Computed values

r2SCAN run on orthorhombic Ti3Pt2Si3 (Cmcm) finished: E_hull = 68 meV/atom, cohesive energy per atom = 5.86 eV/atom, density of states at the Fermi level = 0.56 per eV per atom, unenhanced Sommerfeld coefficient γ = 10.48 mJ/(mol K²), density = 8.53 g/cc, formation enthalpy with spin-orbit coupling = -0.926 eV/atom
Eliashberg theory (on r²SCAN's linear response, with PBEsol's spin-orbit correction) run on hexagonal LaRhSn (P-62m) finished: Sommerfeld coefficient γ (r2SCAN, SOC-corrected where applicable) = 13.72 mJ/(mol K²), anisotropic Migdal–Eliashberg critical temperature T_c (r²SCAN, SOC-corrected where applicable) = 7.2 K, r2SCAN e-ph coupling parameter λ (incl. SOC correction, if any) = 0.95, superconducting critical temperature T_c (isotropic Migdal–Eliashberg, r2SCAN, with any spin–orbit coupling correction) = 6.6 K, r2SCAN Fermi-surface spread of the superconducting gap Δ_k, including any spin-orbit correction = 29 %, intrinsic London penetration depth from r²SCAN, with any correction for spin-orbit coupling = 105 nm; vs experiment: Sommerfeld coefficient 8.79 mJ/(mol K²) (ZrNiAl type, single crystal, fit over 2-15 K, specific heat)
PBEsol+DMFT run on tetragonal HoCoC (P42/mmc), at 5 GPa finished: γ = 14.247 mJ/(mol K²)
r2SCAN run on tetragonal Sr2Au4In3Sn (P-4m2) finished: E_hull = 35 meV/atom, cohesive energy per atom = 3.38 eV/atom, density of states at the Fermi level = 0.39 per eV per atom, unenhanced Sommerfeld coefficient γ = 9.3 mJ/(mol K²), density = 9.43 g/cc, formation enthalpy with spin-orbit coupling = -0.614 eV/atom
r2SCAN run on cubic CrFe12Ge3 (Pm-3m) finished: E_hull = 91 meV/atom, cohesive energy per atom = 4.42 eV/atom, density of states at the Fermi level = 0.86 per eV per atom, unenhanced Sommerfeld coefficient γ = 32.3 mJ/(mol K²), density = 8.19 g/cc
r²SCAN+rVV10 run on monoclinic CuAsO4 (C2/m) finished: 50 K vibrational entropy = 5.4 J/(mol K), 100 K vibrational entropy = 19.8 J/(mol K), 200 K vibrational entropy = 56.4 J/(mol K), 298 K vibrational entropy = 91.8 J/(mol K), 600 K vibrational entropy = 176.4 J/(mol K), 1000 K vibrational entropy = 247.8 J/(mol K)
r2SCAN run on orthorhombic Nb12PtZn3 (Pmmm) finished: E_hull = 50 meV/atom, cohesive energy per atom = 5.60 eV/atom, density of states at the Fermi level = 0.98 per eV per atom, unenhanced Sommerfeld coefficient γ = 37.0 mJ/(mol K²), density = 9.13 g/cc, formation enthalpy with spin-orbit coupling = -0.150 eV/atom
r2SCAN run on orthorhombic LaAuO3 (Pbcm) finished: isochoric molar heat capacity at 50 K = 23.0 J/(mol K), isochoric molar heat capacity at 100 K = 50.0 J/(mol K), isochoric molar heat capacity at 200 K = 83.5 J/(mol K), isochoric molar heat capacity at 298 K = 100.5 J/(mol K), isochoric molar heat capacity at 600 K = 117.5 J/(mol K), isochoric molar heat capacity at 1000 K = 122.0 J/(mol K)
r2SCAN run on CaRu2Zn3 (P6/mmm) finished: E_hull = 69 meV/atom, cohesive energy per atom = 3.31 eV/atom, density of states at the Fermi level = 0.35 per eV per atom, unenhanced Sommerfeld coefficient γ = 5.04 mJ/(mol K²), density = 7.33 g/cc
r2SCAN run on rhombohedral Ba2CaB6O12 (R-3c) finished: 50 K vibrational entropy = 34 J/(mol K), 100 K vibrational entropy = 109 J/(mol K), 200 K vibrational entropy = 248 J/(mol K), 298 K vibrational entropy = 359 J/(mol K), 600 K vibrational entropy = 622 J/(mol K), 1000 K vibrational entropy = 855 J/(mol K)
PBEsol+DMFT run on Fe4STe3 (P4mm) finished: γ = 63.312 mJ/(mol K²)
r2SCAN run on tetragonal HfNbCu (P4/nmm) finished: E_hull = 21 meV/atom, cohesive energy per atom = 5.66 eV/atom, density of states at the Fermi level = 0.77 per eV per atom, unenhanced Sommerfeld coefficient γ = 5.46 mJ/(mol K²), density = 10.82 g/cc, formation enthalpy with spin-orbit coupling = -0.100 eV/atom